Simulation summary

monoclinic Mg2Pd5Pt5 (space group No. 12) by r2SCAN => Pd-4d N(EF) per eV per Pd atom 0.94, Pt-5d N(EF) per eV per Pt atom 1.15
monoclinic Ta2Fe3Pt4 (space group No. 12) by r2SCAN => Ta-5d N(EF) per eV per Ta atom 0.62, Fe-3d N(EF) per eV per Fe atom 0.67, Pt-5d N(EF) per eV per Pt atom 0.22
monoclinic Ba6P2SBr2 (space group No. 12) by r2SCAN+rVV10 => Ba-5d N(EF) per eV per Ba atom 0.64, P-3p N(EF) per eV per P atom 0.036, S-3p N(EF) per eV per S atom 0.020, Br-4p N(EF) per eV per Br atom 0.015
hexagonal Ca2NbIr3 (space group No. 194) by r2SCAN => Ca-3d N(EF) per eV per Ca atom 0.19, Nb-4d N(EF) per eV per Nb atom 0.91, Ir-5d N(EF) per eV per Ir atom 0.44